First-principles data

Cd<sub>2</sub>AlSbSe<sub>2</sub> (No. 160) by r2SCAN+rVV10 => unit cell volume (hexagonal axes) 514.1 Å³, number of formula units Z 3
VGe2 (I4/mmm) by DFT-LDA => unit cell volume (Z = 2) 83.41 Å³
Y<sub>2</sub>TeH<sub>4</sub> (No. 166) by HSEsol => unit cell volume (hexagonal axes, Z = 3) 279.8 Å³
TaNbMo<sub>3</sub>Mn (No. 160) by MACE-MPA-0 (machine-learned potential) => unit cell volume (hexagonal axes) 285.6 Å³, number of atoms in the cell 18, volume per atom 15.87 Å³
TaRhCoZn (No. 216) by PET-OMat-S (machine-learned potential) => unit cell volume (16 atoms) 225.3 Å³, volume per atom 14.08 Å³
Pd5Al (C2/m) by r2SCAN meta-GGA => unit cell volume 175.6 Å³, number of formula units Z 2, volume per atom 14.63 Å³
Al2SnO5 (C2/c) by r2SCAN meta-GGA => unit cell volume (Z = 4) 311.4 Å³
EuIn<sub>2</sub>As<sub>2</sub> (No. 194) by BLYP => unit cell volume (10 atoms) 306.4 Å³
Sn<sub>3</sub>HfO<sub>8</sub> (No. 47) by DFT (PBEsol) => unit cell volume 147.0 Å³, number of atoms in the cell 12
CaSr<sub>4</sub> (No. 166) by PET-OMAD-S (machine-learned potential) => unit cell volume (hexagonal axes) 730.4 Å³, number of formula units Z 3
BaCaHf<sub>2</sub>O<sub>6</sub> (No. 121) by MACE-MPA-0+D3(BJ) (machine-learned potential) => unit cell volume 275.1 Å³, number of formula units Z 2
Cd2Al (Cmmm) by HSE06 hybrid DFT => unit cell volume (12 atoms) 248.1 Å³
MnPt<sub>6</sub>Ni<sub>5</sub> (No. 10) by MACE-MPA-0 (machine-learned potential) => unit cell volume (Z = 1) 163.4 Å³
HgZnTe<sub>2</sub> (No. 156) by SevenNet-0 (machine-learned potential) => unit cell volume 132.0 Å³, number of formula units Z 1
Nb3TiO8 (C222) by WC => unit cell volume 277.8 Å³, number of formula units Z 2
SeCl<sub>4</sub> (No. 15) by PET-OMat (a learned potential that was trained on PBE), at its own relaxed structure and not DFT's => unit cell volume 2778 Å³, number of formula units Z 16, volume per atom 34.73 Å³
ZnBr<sub>2</sub> (No. 142) by DFT (PBEsol) => unit cell volume (96 atoms) 2983 Å³
Hf<sub>4</sub>PtSi<sub>5</sub> (No. 12) by r2SCAN meta-GGA => unit cell volume (20 atoms) 325.0 Å³, volume per atom 16.25 Å³
LaCu(CN2)S (Cmcm) by HSEsol => unit cell volume 453.6 Å³, number of formula units Z 4
Nb<sub>3</sub>AsS<sub>3</sub> (No. 176) by r2SCAN meta-GGA => unit cell volume (Z = 2) 284.1 Å³
PbAlGeH (No. 156) by RPBE => unit cell volume (Z = 1) 80.43 Å³
Hf<sub>3</sub>NbV<sub>8</sub> (No. 160) by r2SCAN meta-GGA => unit cell volume (hexagonal axes, Z = 3) 583.2 Å³
Ge<sub>2</sub>Si<sub>3</sub> (No. 160) by PET-MAD-S 1.6 (machine-learned potential) => unit cell volume (hexagonal axes) 634.3 Å³, number of formula units Z 6
Al<sub>2</sub>Cu (No. 164) by EAM (force field) (remark: doubtful: it relaxed to a cell whose proportions differ from the given one's by over 8%) => unit cell volume (Z = 1) 45.46 Å³
double perovskite Cs<sub>2</sub>NaBiCl<sub>6</sub> by r2SCAN+D4 => unit cell volume (40 atoms) 1270 Å³, volume per atom 31.75 Å³
CoPd2Pt (P2/m) by EAM (force field) => unit cell volume 55.37 Å³, number of formula units Z 1
YSi (No. 11) by BEEF-vdW => unit cell volume 86.11 Å³, number of formula units Z 2
CaLa<sub>2</sub>Se<sub>3</sub> (No. 164) by MS0 => unit cell volume (6 atoms) 166.9 Å³
Zr<sub>4</sub>CN (No. 74) by r2SCAN meta-GGA => unit cell volume 404.4 Å³, number of atoms in the cell 24, volume per atom 16.85 Å³
FrAu<sub>3</sub>S<sub>2</sub> (No. 5) by HSEsol => unit cell volume 880.1 Å³, number of formula units Z 4
SrCuAgSnSSe3 (P1) by DFT (PBEsol) => unit cell volume (8 atoms) 194.0 Å³
A15 Mo<sub>3</sub>Ga by PET-OMAD-S (machine-learned potential) => unit cell volume (8 atoms) 118.4 Å³